Computed values

Calculations on Au₂Cu (I4/mmm, no. 139) with HSE06 yield a cell volume of 94.53 Å³ and a number of formula units Z of 2.
With PBEsol, we obtain for Mg₅HgS₂Se₂Te₂ (P1, no. 1) a conventional cell volume of 328.5 Å³ and a number of atoms in the cell of 12.
With PBEsol, we obtain for TiTa2Si2 (P4/mbm) a cell volume of 151.6 Å³ and a number of atoms in the cell of 10.
Calculations on ZrGa₂Al₃ (P-4m2, no. 115) with PET-OMat-S (machine-learned potential) yield a cell volume (6 atoms) of 109.9 Å³ and a volume per atom of 18.32 Å³.
Calculations on InSbF₆ (C2/m, no. 12) with PBEsol yield a unit-cell volume of 288.6 Å³, a number of formula units Z of 2 and a volume per atom of 18.04 Å³.
Calculations on Na3BaMo4O12 (Im-3) with r2SCAN yield a cell volume V of 475.2 Å³ and a number of atoms in the cell of 40.
Calculations on HfMo (Pm-3m, no. 221) with PBEsol yield a volume of the conventional unit cell (2 atoms) of 35.32 Å³.
Calculations on MgPt₅Bi (P4/mmm, no. 123) with r2SCAN yield a cell volume V of 123.1 Å³ and a number of formula units Z of 1.